Computed values

Compound  Space group  System  lab value  Functional  Result
CaZrO3 (calcium zirconium trioxide)  R3c  -  CaZrO3 (orthorhombic perovskite, Pnma): refractive index = 2.06 (at 589 nm, greatest principal value), refractive index = 2.05 (at 589 nm, least principal value)  r2SCAN shifted to the HSE06 gap  ordinary index no at 589 nm (E ⊥ c) 2.01; index of refraction along c at a wavelength of 589 nm 1.97
Y(SeO3)F  P21/m  (001) surface, ending in YF over 2 O, from the bulk band edges  -  HSE06  valence band maximum below the vacuum level 6.62 eV
Sr2CuSi2O7  P-421m  -  -  r2SCAN  magnetic moment per atom 0.00 Bohr magnetons per atom
Sr2Pt3AgGa4  P-4m2  -  -  r2SCAN  ε2 at 3 eV excluding the intraband (Drude) term 5.8; ε2 at 5 eV excluding the intraband (Drude) term 4.7
TlBS3  P21/c  electrons  -  HSE06 + SOC  S (900 K, doping 1e+18 cm⁻³) -691 μV/K; S (900 K, doping 1e+19 cm⁻³) -493 μV/K; S (900 K, doping 1e+20 cm⁻³) -299 μV/K; S (900 K, doping 1e+21 cm⁻³) -125 μV/K
Zr6TiBi2  P-62m  -  -  r2SCAN  Fermi-level DOS projected onto Zr 4d orbitals (per eV per Zr atom) 0.59; Fermi-level DOS projected onto Ti 3d orbitals (per eV per Ti atom) 0.67; Fermi-level DOS projected onto Bi 6s orbitals (per eV per Bi atom) 0.003; Fermi-level DOS projected onto Bi 6p orbitals (per eV per Bi atom) 0.063
Be2Zn3CdSe4Te2  P1  -  -  PBEsol  static dielectric constant κ 10.4
PdAu6Sn  P-6m2  -  -  LDA  density of states within about 0.4 eV of the Fermi energy 0.329 states/eV per atom
SrZnC  C2/m  -  -  HSE06  calculated energy band gap 0.00 eV
La2Y2MnFe3O12  P2_1/c  -  -  r2SCAN  magnetic moment per atom 0.00 Bohr magnetons per atom
C16H20CoN14S2  P-1  -  -  r2SCAN+rVV10  elastic constant C11 20.8 GPa; elastic constant C12 12.2 GPa; elastic constant C13 13.9 GPa; elastic constant C22 18.7 GPa; elastic constant C23 16.7 GPa; elastic constant C33 38.3 GPa
C26H34N4O10  P-1  -  -  r2SCAN+rVV10 shifted to the HSE06 gap  direct absorption onset at α = 1 μm⁻¹ 4.08 eV; calculated blueshift of the absorption onset from the bandgap 0.02 eV; direct absorption onset at α = 10 μm⁻¹ 4.08 eV; direct absorption coefficient at 589 nm 0.00 per μm; η_max of an ideal 0.5 μm thick solar cell (direct transitions only) 0.0 %
BiCrPaO5  C2/c  -  -  HSE06  calculated smallest direct gap 0.89 eV
Zn2In2Ga3  C2/m  -  -  r2SCAN  real part of the dielectric function at 633 nm -47; imaginary part of the relative permittivity at 633 nm 25
2H delafossite copper indium oxide  -  interstitial O  -  r2SCAN with HSE06 band edges  unpaired-electron count n_unp at a net charge of +1 1; unpaired-electron count n_unp at a net charge of 0 2
MgNi5Al4  P4/mmm  -  -  r2SCAN  heat of formation -0.57 eV per atom
K2Sr2PuO6  C2/m  -  -  r2SCAN  E_hull 47 meV per atom; energy of cohesion 4.96 eV per atom; crystal density 4.73 g/cm³; SOC-corrected formation energy -2.680 eV per atom
Rb3Cs3Cd6AsP5  P31m  -1.5% strain applied along the [1-100] axis  -  PBEsol  strain energy per atom 1.632 meV per atom; uniaxial normal stress (compression negative) -1.126 GPa
SnGe2SiTe8  P-4  -  -  sX-LDA  calculated energy band gap 0.37 eV
Rb2TcI2Cl4  I4/mmm  -  -  r2SCAN+rVV10  site-averaged Tc spin moment (incl. induced contributions) 3 Bohr magnetons
La2Ni3PtSn4  P-4m2  -  -  r2SCAN  electric field gradient (EFG) Vzz at lanthanum nuclei 2.23 ×10²¹ V/m²; quadrupole asymmetry parameter for lanthanum 0.61; La quadrupolar coupling constant CQ (absolute value) 11.1 MHz; highest pure quadrupole resonance frequency of lanthanum 2.29 MHz
LaPd4Zn  Cmmm  -  -  r2SCAN  elastic constant C11 190 GPa; elastic constant C12 102 GPa; elastic constant C13 87.5 GPa; elastic constant C22 197 GPa; elastic constant C23 88.5 GPa; elastic constant C33 228 GPa
Y5RuIr4  P4/mmm  -  -  r2SCAN  mean atomic volume 19.9 Å^3/atom
Ca3Al2Si3O12  Ia-3d  -  bulk modulus = 169.1 GPa (grossular)  PBE  bulk modulus B0 152 GPa